At the r2SCAN shifted to the HSE06 gap level, CaZnP14 (space group Pnma, orthorhombic) shows a long-wavelength refractive index of 3.08, an ion-clamped dielectric constant of 9.51, a real part of the complex refractive index at 589 nm of 3.56, an optical birefringence (λ → ∞) of 0.158, a Δn(589 nm) of 0.246 and a photon energy at which the direct absorption coefficient reaches 1 μm⁻¹ of 2.15 eV. According to r2SCAN, LiScSb (space group P4/nmm, tetragonal) has a calculated electronic band gap of 0.00 eV. According to r2SCAN, LiYSiO4 (space group Pnma, orthorhombic) has a d_NN(Si–O) of 1.61 angstrom, a d_NN(Li–O) of 2.16 angstrom and a d_NN(Y–O) of 2.22 angstrom. At the MACE-MPA-0 (machine-learned potential) level, B2 NiMn (space group Pm-3m, cubic) (uniaxial strain ε = +1.5% along [111]) shows a minimum optical phonon frequency ω_min at the Γ point (imaginary modes negative) of 208.4 cm⁻¹.